First-principles data

[r2SCAN+U] Sr2NiWO6 (C2/m): unsigned quadrupole coupling constant (QCC) of Ni = 0.763 MHz, frequency of the uppermost Ni NQR line = 0.381 MHz, zz component of the W electric-field-gradient tensor in its principal axis system = 2.02 ×10²¹ V/m², asymmetry parameter η of the W EFG tensor = 0.46
[r2SCAN+U+rVV10] MoBr2F2 (Cmce): net magnetic moment μ = 0.00 μB/atom
[r2SCAN meta-GGA] Ni2PdAs (Cmcm): electron occupation of the 4p subshell per arsenic atom = 3.7, occupied As 4p band center relative to the Fermi level = -5.52 eV
[r2SCAN meta-GGA] Mn3Co4Al (I4/mmm): ΔH_f = -0.23 eV/atom
[PET-OMAD-S (machine-learned potential)] InAl4SbAs4 (R3m), (11-20) plane strained biaxially by +1%: strain energy = 1.808 meV/atom, ⟨σ_∥⟩ (tension positive) = 1.165 GPa
[r2SCAN meta-GGA] Li3PtO4 (P2/c): ΔH_f = -1.50 eV/atom
[r2SCAN meta-GGA] ZrTi3O8 (C222): mean atomic volume = 12.1 Å^3/atom
[r2SCAN meta-GGA] Y0.25La0.75B4 (P4/mbm), statistically disordered mixed crystal: heat of mixing = 6.4 meV/atom, interaction parameter Ω = 0.171 eV per shared site, theoretical density = 5.14 g/cc, relative excess volume V^E/V_Vegard = 0.1 %
[r2SCAN+rVV10] β′-TaRu(110) grown on triclinic Te3SeO8(001) (remark: this method failed a lab check: work of separation): work of separation per unit area = 4.07 J m⁻²
[r2SCAN meta-GGA] CaZr2Zn9 (R-3m) (remark: metallic, and in good metals electrons carry most of the heat): Pugh's ductility index (B/G) = 1.70, longitudinal speed of sound = 4.97 km/s, shear-wave speed c_s = 2.85 km/s, mean sound velocity v_m = 3.17 km/s, Debye characteristic temperature = 369 K, amorphous limit of the lattice thermal conductivity = 0.91 W/m·K
[r2SCAN meta-GGA] Ag8SF6 (R-3), biaxially strained by +1.5% in the (10-10) plane, cell otherwise fixed: calculated E_g (direct) = 0.514 eV
[r2SCAN+rVV10] RbHoSe2 (R-3m): maximum phonon wavenumber = 204 cm⁻¹, highest zone-center longitudinal optical phonon frequency = 204 cm⁻¹, average phonon frequency ⟨ω⟩ = 114 cm⁻¹, θ_D (from mean phonon frequency) = 218 K, width of the largest phonon bandgap = 0 cm⁻¹, ZPVE = 21.2 meV/atom